Compound  Space group  Theory  Result
Al₂S₄Sr  Cccm  r2SCAN  unit cell volume 663.2 Å³; number of formula units Z 4
CoTe  P6₃/mmc  PBEsol  unit cell volume (Z = 2) 67.94 Å³
AsCo₄P₃S₃Se  R3  PET-OMat-S (machine-learned potential)  unit cell volume (hexagonal axes) 501.7 Å³; number of atoms in the cell 36; volume per atom 13.94 Å³
Cs2PbBr4  C2/m  r2SCAN  cell volume (14 atoms) 565.7 Å³; volume per atom 40.41 Å³
CaGe₄O₉  C2  BLYP+D3(BJ)  volume of the unit cell 352.6 Å³; number of atoms in the cell 28
ZrCrN2  P4/mmm  r2SCAN  cell volume 43.76 Å³; number of formula units Z 1
LaLiZn₁₂  Fm3̄c  r2SCAN  unit cell volume (112 atoms) 1718 Å³
Al₃As₂Sb  Immm  MACE-MPA-0 (machine-learned potential)  unit cell volume (12 atoms) 240.7 Å³; volume per atom 20.06 Å³